Simulation summary

[DFT-PBEsol] ScAlB4 (P6/mmm): magnetic moment per formula unit = 0.00 μB
[DFT-r2SCAN] Hf4NbC4 (I4/m): magnetic moment per formula unit = 0.00 μB
[DFT-r2SCAN] Mg2Ni (I4/mmm): magnetic moment per formula unit = 0.3 μB
[DFT-PBEsol] NbVMn4 (F-43m): magnetic moment per formula unit = 0.00 μB
[DFT-r2SCAN] PuOF (P4/nmm) (remark: other calculations of this phase find no net moment): magnetic moment per formula unit = 5.00 μB
[DFT-r2SCAN] Ag2HgSiSe4 (I-42m): magnetic moment per formula unit = 0.00 μB
[DFT-r2SCAN] Mg3ZnS4 (P-43m): magnetic moment per formula unit = 0.00 μB
[DFT-r2SCAN] LaMn2Ir4Si2 (I4/mmm): magnetic moment per formula unit = 0.00 μB
[DFT-r2SCAN] YCo2Sn (Fm-3m) (remark: other calculations of this phase find no net moment): magnetic moment per formula unit = 1.35 μB
[DFT-PBE] Na2MgMn3O8 (R-3m) (remark: another spin order may be lower): magnetic moment per formula unit = 9.00 μB
[r2SCAN+rVV10] Ta8Ru (I4/mmm): magnetic moment per formula unit = 0.00 μB
[DFT-r2SCAN] Ti6InPb (Fm-3m): magnetic moment per formula unit = 9.26 μB